BiSbSe₄ [C2/m, monoclinic] / r²SCAN+rVV10 / mass density: 6.46 g/cm^3 / energy relative to the most stable decomposition products: 14 meV/atom / cohesion energy: 2.98 eV/atom
hafnium iron gallium boride Hf₂Fe₅GaB₂ [Pbam, orthorhombic] / DFT-r2SCAN / mass density: 10.2 g/cm^3
tin(II) fluoride [Pbcn, orthorhombic], no spin / r²SCAN+rVV10 / mass density: 5.28 g/cm^3 / cohesion energy: 4.19 eV/atom; vs experimental value: SnF2 (C2/c): cohesive energy 3.81 eV per atom (heats of formation); SnF2 (monoclinic, C2/c): density 4.85 g/cm³
TiO2 [P63/mmc] / r²SCAN+rVV10 / mass density: 3.95 g/cm^3 / cohesion energy: 6.24 eV/atom; vs experimental value: TiO2 (phase not stated): cohesive energy 1913 kJ/mol (standard enthalpy of atomisation at 298 K); TiO2 (tetragonal): density 4.26 g/cm³ (colourless tetragonal form)
intermetallic WBe₂ [P6/mmm, hexagonal] / DFT-r2SCAN / mass density: 11.02 g/cm^3 / energy relative to the most stable decomposition products: 202 meV/atom / cohesion energy: 5.30 eV/atom / electronic DOS g(EF): 0.21 per eV per atom; vs experimental value: WBe2 (P63/mmc): density 10.744 g/cm³ (X-ray density)
a-Te₀.₆₄Ge₀.₃As₀.₀₆ / r²SCAN+rVV10 (remark: a learned potential made the glass) / ρ: 5.34 g/cm^3
chalcopyrite cadmium tin phosphide / r²SCAN+rVV10 / mass density: 4.82 g/cm^3 / energy relative to the most stable decomposition products: -31 meV/atom / cohesion energy: 3.14 eV/atom; vs experimental value: density 4.853 g/cm³ (chalcopyrite, X-ray)
scandium bismuth telluride Sc₃Bi₂Te [P6₃/mmc, hexagonal] / DFT-r2SCAN / mass density: 7.06 g/cm^3 / energy relative to the most stable decomposition products: 11 meV/atom / cohesion energy: 4.17 eV/atom / electronic DOS g(EF): 0.50 per eV per atom